Formula & Symmetry & Method & Remark & Result \\
\hline
hexagonal Ti$_{2}$Mn$_{3}$Ga & P6$_{3}$/mmc & DFT-r2SCAN & the magnetic order is undecided & largest atomic moment 2.94 μB; magnetisation 0.00 T; size of the spin polarisation at Fermi level 0.00 %; lead of parallel spins over the best other order -194 meV per magnetic atom \\
hexagonal iridium trioxide & P6$_{3}$22 & DFT-r2SCAN & - & electrons per atom (filled shells, Ir 5d) 6.2; band centre from the Fermi level (filled shells, Ir 5d) -5.34 eV; electrons per atom (filled shells, O 2p) 4.7; band centre from the Fermi level (filled shells, O 2p) -4.30 eV \\